[PBE+U] PtCoBa3O6 in C2/c: conventional cell volume = 691.2 Å³, number of atoms in the cell = 44
[r²SCAN] TlSiTe2 in P21/c: cell volume V (16 atoms) = 586.6 Å³
[PBEsol] Bi4Sc5S in Immm: volume of the conventional unit cell = 487.2 Å³, number of atoms in the cell = 20, volume per atom = 24.36 Å³
[r2SCAN+rVV10] Sn4Pt4SrCs in P4/mmm: conventional cell volume = 261.5 Å³, number of formula units Z = 1, volume per atom = 26.15 Å³
[r²SCAN] FeCs4S2I2 in Immm: conventional cell volume (Z = 4) = 1551 Å³, volume per atom = 43.08 Å³
[PBEsol] Ir4Hf8As3P in Cm: volume of the unit cell = 577.6 Å³, number of formula units Z = 2
[PBE] CaPbF4 in P4/mmm: unit cell volume (Z = 1) = 95.65 Å³
[PBEsol] ZnCd3O4 in Pm: unit cell volume = 119.2 Å³, number of formula units Z = 1, volume per atom = 14.89 Å³